Simulation summary

With HSE06 with spin–orbit coupling, we obtain for Ca<sub>3</sub>PbH<sub>2</sub> (Cmcm, no. 63) a undoped Seebeck coefficient (300 K) of -75 μV/K, a undoped Seebeck coefficient (600 K) of -89 μV/K and a undoped Seebeck coefficient (900 K) of -117 μV/K.
With r2SCAN+rVV10, we obtain for Cs<sub>2</sub>InSb (Amm2, no. 38) a quadrupole coupling size (Sb) of 73.5 MHz and a highest NQR line (Sb) of 20.7 MHz.
Calculations on Sm<sub>2</sub>O<sub>3</sub> (Ia-3, no. 206) (spin-unpolarized) with HSE06 (remark: 4f levels left out) yield a calculated least direct gap of 5.32 eV. Measurements on Sm2O3 (cubic, Ia-3) find a band gap of 5.0 eV.
With r2SCAN+rVV10, we obtain for the (0001) surface plane of RbPbAt<sub>3</sub> (R3c, no. 161) a surface energy of 0.2 J/m2.
Calculations on RuSbO4 (I41md) with r²SCAN yield a largest altermagnetic splitting of 0.46 eV, a mean altermagnetic splitting of 0.091 eV and a lead of the best altermagnetic order over the best other of 1.8 meV per magnetic atom.
With r2SCAN with spin–orbit coupling, we obtain for CrV<sub>3</sub>Se<sub>8</sub> (R-3m, no. 166) an orbital moments (spins along c, V) of -0.022 μB and an orbital moments (spins along a, V) of -0.018 μB.
With r2SCAN+rVV10, we obtain for P63/mcm Hf5Ge3(10-11) on P4mm PbTiO3(210) a shortest distance across of 2.01 Å and an interface dipole of 0.11 eV.
With r²SCAN, we obtain for Zn<sub>2</sub>SiS<sub>4</sub> (I-4, no. 82) a volume of 21 Å³/atom.
With r²SCAN, we obtain for the (110) surface plane of AgCuTa<sub>2</sub>O<sub>6</sub> (C2/m, no. 12) a surface energy of 0.7 J/m2.
Calculations on I4/mmm MoSi2(001) on Pm-3m ThRh3(100) with r2SCAN+rVV10 yield a work of separation of 5.46 J/m², a shortest distance across of 2.23 Å and a contact potential of -0.23 eV.
Calculations on holes in the valence band of SrCu<sub>2</sub>O<sub>2</sub> (I4<sub>1</sub>/amd, no. 141) with r2SCAN with spin–orbit coupling yield a Seebeck coefficient at 300 K (doping 1e+18 per cm³) of 634 μV/K, a Seebeck coefficient at 300 K (doping 1e+19 per cm³) of 437 μV/K, a Seebeck coefficient at 300 K (doping 1e+20 per cm³) of 246 μV/K and a Seebeck coefficient at 300 K (doping 1e+21 per cm³) of 91 μV/K.
With r²SCAN, we obtain for Zn<sub>2</sub>GeSe<sub>4</sub> (I-4, no. 82) a highest polar longitudinal frequency of 299 cm-1.
Calculations on KLaFe(CN)6 (P-31c) with r²SCAN yield a rms displacement at 298 K (C, c) of 0.132 Å, a rms displacement at 298 K (C, perpendicular to c) of 0.139 Å, a rms displacement at 298 K (N, c) of 0.180 Å and a rms displacement at 298 K (N, perpendicular to c) of 0.171 Å.
With r²SCAN, we obtain for Nd<sub>2</sub>NCl<sub>2</sub>F (Ibam, no. 72) a hole mass (along c) of 0.64 m_e, a hole mass (along a) of 9.5 m_e and a hole mass (along b) of 48 m_e.
Calculations on MgCo6GaC2 (Fm-3m) with LDA yield a density of states within about 0.2 eV of the Fermi level of 0.830 states/eV per atom and a largest spin moment on one atom of 0.000 μB.
With r²SCAN, we obtain for Hf2NbGa (P4/mmm) a colour CIELAB (L*) of 75, a colour CIELAB (a*) of 2, a colour CIELAB (b*) of -1 and a colour CIELAB (C*) of 3.
With r2SCAN+rVV10, we obtain for Sr<sub>2</sub>ZnBiSb (P2<sub>1</sub>/m, no. 11) an interband ε2 (0.5 eV) of 2.4, an interband ε2 (0.75 eV) of 3.0, an interband ε2 (1 eV) of 3.7, an interband ε2 (1.25 eV) of 5.1, an interband ε2 (1.5 eV) of 5.5 and an interband ε2 (2 eV) of 7.9.
Calculations on YSc<sub>6</sub>Zr<sub>2</sub> (P-6m2, no. 187) with r²SCAN yield an energy of formation of 0.1 eV/atom.
Calculations on 211 MAX phase V<sub>2</sub>AlC with r²SCAN yield a wavelength (dip in reflectance) of 640 nm and a reflectance (dip in reflectance) of 41 %.
Calculations on NdAuAs2 (Pnma, #62) with r²SCAN yield a resistivity times mean free path along worst axis of 268 ×10⁻¹⁶ Ω m².
Calculations on Mg<sub>3</sub>RhCu<sub>2</sub> (P4/mmm, no. 123) with r²SCAN yield an interband ε2 (3 eV) of 8.1 and an interband ε2 (5 eV) of 4.5.
With r2SCAN with HSE06 band edges, we obtain for Si incorporated on the P sublattice in Na<sub>3</sub>BP<sub>2</sub> (P2<sub>1</sub>/c, no. 14) (4e (0.0, 0.72, 0.36)) a unpaired electrons (charge +1) of 2, a unpaired electrons (charge 0) of 1 and a unpaired electrons (charge -1) of 0.00.
Calculations on the 189Os Mössbauer spectrum of OsBrCl4 (P-1) with r2SCAN+rVV10 yield an isomer shift against a source of ¹⁸⁹Ir (Os) of 0.28 mm/s.
With r²SCAN, we obtain for CaAgAuGa<sub>2</sub> (Imm2, no. 44) a resistivity times mean free path along worst axis of 12.6 ×10⁻¹⁶ Ω m².
Calculations on InNbS<sub>2</sub> (P-6m2, no. 187) with r²SCAN yield a unscreened plasma energy of free electrons of 2.33 eV, a least unscreened plasma energy over polarisations of 2.12 eV, a lowest plasmon of 19.51 eV, a sunlight absorbed by an opaque piece of 56 %, a daylight through a 10 nm film of 32 % and a width of hyperbolic range of 0.00 eV.
Calculations on Dy<sub>5</sub>V<sub>2</sub>O<sub>12</sub> (P-1, no. 2) with HSE06 (remark: 4f levels left out) yield a calculated least direct gap of 1.77 eV.
With PBEsol, we obtain for Ni<sub>2</sub>In<sub>3</sub> (P-3m1, no. 164) (uniaxial strain ε = +0.75% along [11-20]) a density of states within about 0.2 eV of the Fermi level of 0.337 states/eV per atom, an energy relative to the unstrained cell of 0.364 meV/atom and a uniaxial stress, positive in tension of 0.899 GPa.
With vdW-DF2, we obtain for an ultrathin sheet of ordered Sn<sub>0.5</sub>Ge<sub>0.5</sub>Bi<sub>2</sub>Se<sub>4</sub> (Cm, no. 8) (2 ML) a cleavage energy of 0.3 J/m2.
Calculations on I-Cu<sub>2</sub>MoS<sub>4</sub> with r2SCAN+rVV10 shifted to the HSE06 gap yield a refractive index at long wavelengths of 2.79, an electronic permittivity of 7.79, a refractive index at 589 nm of 3.27, a birefringence at long wavelengths of 0.311, a birefringence at 589 nm of 0.462 and an onset of direct absorption at 1 per μm of 2.28 eV.
With r2SCAN+rVV10, we obtain for C<sub>17</sub>H<sub>14</sub>ClIO<sub>2</sub>S (P-1, no. 2) an electrons per atom (filled shells, S 3p) of 2.8, a band centre from the valence band top (filled shells, S 3p) of -5.15 eV, an electrons per atom (filled shells, I 5p) of 4.9, a band centre from the valence band top (filled shells, I 5p) of -1.63 eV, an electrons per atom (filled shells, Cl 3p) of 5.1 and a band centre from the valence band top (filled shells, Cl 3p) of -3.47 eV.
With phonons alone in PBEsol, with the spins held in order, at 300 K, we obtain for CoNiPt<sub>2</sub> (P4/mmm, no. 123) a phonon-limited mean free path of electrons at 300 K of 29.9 nm and a phonon-limited resistivity at 300 K of 4.22 μΩ cm.
With r²SCAN, we obtain for Sr3Au4Sn4 (Immm) a permittivity at 633 nm (ε1) of -6.1 and a permittivity at 633 nm (ε2) of 12.